Simulation summary

Compound	Symmetry	Theory	Remark	Result
PtAgCuIn	Pmmm	PET-OMat-S (machine-learned potential)	-	unit-cell volume (4 atoms) 66.12 Å³
FePtPdCu	F-43m, cubic	MACE-MPA-0 (machine-learned potential)	-	unit-cell volume 223.4 Å³; number of atoms in the cell 16
LaSe2	Pma2, orthorhombic	GGA-PBEsol	-	unit-cell volume 300.1 Å³; number of formula units Z 4
MgSnN2	Pmn21, orthorhombic	r²SCANh	-	unit-cell volume (8 atoms) 111.5 Å³
Ge2Si3	Cm, monoclinic	GFN1-xTB (tight binding)	-	unit-cell volume 457.8 Å³; number of formula units Z 4; volume per atom 22.89 Å³
brucite (MgH2O2)	-	PET-MAD-S 1.6+D3(BJ) (machine-learned potential)	-	unit-cell volume 39.03 Å³; number of atoms in the cell 5
BaCaMg	I4mm, tetragonal	r²SCAN	-	unit-cell volume 254.8 Å³; number of atoms in the cell 6
Mo4RuRh7Co4	Fmm2, orthorhombic	PET-OMat-S (machine-learned potential)	-	unit-cell volume (Z = 4) 862.4 Å³
full-Heusler TaFe2Al	Fm-3m, cubic	LC-ωPBE	-	unit-cell volume 194.9 Å³; number of formula units Z 4
ZrSnO3	R-3, rhombohedral	r²SCAN	-	unit-cell volume (hexagonal axes, Z = 6) 546.9 Å³
BaSe2	C2/c, monoclinic	SevenNet-0 (machine-learned potential)	doubtful	unit-cell volume (12 atoms) 416.2 Å³
YGa	Cmcm	GGA-PBEsol	-	unit-cell volume 185.3 Å³; number of formula units Z 4; volume per atom 23.16 Å³
RhPdP	Pnma, orthorhombic	r²SCAN	-	unit-cell volume 165.5 Å³; number of atoms in the cell 12
half-Heusler LiBeSb	-	HSE06+D3	-	unit-cell volume (Z = 4) 186.8 Å³
Ga2AlPSb2	I-4m2, tetragonal	PET-OMat-S (machine-learned potential)	-	unit-cell volume (12 atoms) 322.6 Å³
Zr2Ti2Fe2As3	Imm2, orthorhombic	GGA-PBEsol	-	unit-cell volume 545.8 Å³; number of formula units Z 4
Sc6TaSbO2	Fm-3m	HSE12s	-	unit-cell volume 698.5 Å³; number of atoms in the cell 40
ReSSe	R3m, rhombohedral	rev-vdW-DF2	-	unit-cell volume (hexagonal axes, 9 atoms) 167.6 Å³
Ba4Sb2O	I4mm, tetragonal	LDA	-	unit-cell volume (Z = 2) 478.7 Å³
FeO	Pnma	r²SCAN+U	-	unit-cell volume (16 atoms) 189.1 Å³; volume per atom 11.82 Å³
Ca2FeN2	I4/mmm, tetragonal	r²SCAN	-	unit-cell volume 156.5 Å³; number of formula units Z 2
vacancy-ordered double perovskite Cs2SnCl6	Fm-3m	GGA-PBE	-	unit-cell volume 1246 Å³; number of formula units Z 4
Mo2Si	P4/nmm, tetragonal	GGA-PBEsol	-	unit-cell volume 85.98 Å³; number of formula units Z 2
Fe2Ni9Pb	P4/mmm, tetragonal	BEEF-vdW	-	unit-cell volume 147.1 Å³; number of formula units Z 1; volume per atom 12.26 Å³
Sr2Zn3Sn	Fmmm, orthorhombic	r²SCAN	-	unit-cell volume 1267 Å³; number of formula units Z 8; volume per atom 26.40 Å³
Nb5Ag	Cmmm	MACE-MPA-0 (machine-learned potential)	-	unit-cell volume (12 atoms) 216.8 Å³
LiCu3Mn2F12	Cmmm	PBE+U	-	unit-cell volume (36 atoms) 430.9 Å³
Mg4AuGa	I422	vdW-DF3-opt1	-	unit-cell volume 238.9 Å³; number of formula units Z 2
Sr16Rh8Ta7NbO48	I4/m, tetragonal	r²SCANh	-	unit-cell volume 1987 Å³; number of formula units Z 2
Sc4Hf2Al3N3	C2/c	r²SCAN	-	unit-cell volume 767.0 Å³; number of formula units Z 4
SrSc2O4	Ama2, orthorhombic	r²SCAN+SOC	-	unit-cell volume (Z = 4) 475.8 Å³
Zn2Mg2SSe3	P3m1, trigonal	r²SCAN	-	unit-cell volume (8 atoms) 188.6 Å³; volume per atom 23.57 Å³